compound, space group, theory, conventional cell volume [Å³], number of formula units Z
Sr₂Mn₂ZnSn₃, I4mm, DFT-PBEsol, 411.8, 2